[HSE06 hybrid DFT] BaPd2Ga [Pmmn]: unit cell volume = 190.7 Å³, number of formula units Z = 2
[MACE-MPA-0 (machine-learned potential)] Sc2TiGeC [P4/mmm]: unit cell volume = 82.82 Å³, number of atoms in the cell = 5
[DFT-LDA] Ti6AuPd [No. 200]: unit cell volume (8 atoms) = 123.0 Å³
[DFT (PBEsol)] Rh3Ag2Cu2 [No. 107]: unit cell volume (14 atoms) = 193.6 Å³
[DFT (PBEsol)] zinc telluride [No. 194]: cell volume V (4 atoms) = 91.38 Å³
[DFT (PBE)] MgSnO2 [No. 8]: cell volume (24 atoms) = 391.8 Å³
[DFT (PBEsol)] TiVMoRuN2 [No. 5] (remark: doubtful: it relaxed to a cell whose proportions differ from the given one's by over 8%): cell volume V = 133.8 Å³, number of atoms in the cell = 12
[r2SCAN meta-GGA] Rb4SeSO6 [No. 156]: unit-cell volume (Z = 1) = 251.2 Å³, volume per atom = 20.93 Å³
[r2SCAN+SOC] BaMgAu2In2 [No. 164]: unit cell volume = 154.7 Å³, number of atoms in the cell = 6
[SevenNet-l3i5 (machine-learned potential)] InGa6P2Sb5 [No. 160]: volume of the unit cell (hexagonal axes, Z = 3) = 1155 Å³, volume per atom = 27.51 Å³
[r2SCAN+rVV10] CaSiH [Cmcm]: unit-cell volume = 199.3 Å³, number of atoms in the cell = 12
[r2SCAN+rVV10] Tl2NbVCl6 [No. 164]: unit cell volume (Z = 1) = 245.9 Å³
[GAM] Ga2PN [No. 123]: conventional cell volume = 55.31 Å³, number of atoms in the cell = 4, volume per atom = 13.83 Å³
[r2SCAN meta-GGA] barium zincate [No. 122]: unit cell volume (Z = 4) = 252.0 Å³
[DFT (PBE)] MgV6Ge6 [No. 191]: volume of the conventional unit cell (Z = 1) = 201.1 Å³
[PET-MAD-S 1.6+D3(BJ) (machine-learned potential)] Ba2MgCaSe4 [No. 10]: cell volume V = 230.8 Å³, number of formula units Z = 1, volume per atom = 28.85 Å³
[r2SCAN meta-GGA] FeNi6Pt12 [No. 148]: unit-cell volume (hexagonal axes) = 792.9 Å³, number of formula units Z = 3, volume per atom = 13.91 Å³
[r2SCAN meta-GGA] ScGaSn2 [No. 123]: conventional cell volume (Z = 1) = 87.96 Å³, volume per atom = 21.99 Å³
[DFT (PBEsol)] LaNpAu4Ge4 [Cmmm]: cell volume V = 391.3 Å³, number of atoms in the cell = 20, volume per atom = 19.57 Å³
[Stillinger-Weber (force field)] Hg4SeTe3 [No. 160]: unit cell volume (hexagonal axes) = 773.9 Å³, number of atoms in the cell = 24, volume per atom = 32.24 Å³
[r2SCAN meta-GGA] K2LiSbCl6 [Fm-3m]: volume of the unit cell = 1088 Å³, number of atoms in the cell = 40
[r2SCAN meta-GGA] Ba2La2Cu2ZnSiO10 [Fmm2]: volume of the unit cell (72 atoms) = 979.9 Å³, volume per atom = 13.61 Å³
[MACE-MPA-0 (machine-learned potential)] beta-copper gallium oxide: unit cell volume (Z = 4) = 198.5 Å³
[DFT (PBEsol)] BaZn2Bi2 [P-3m1]: unit cell volume = 150.7 Å³, number of atoms in the cell = 5, volume per atom = 30.13 Å³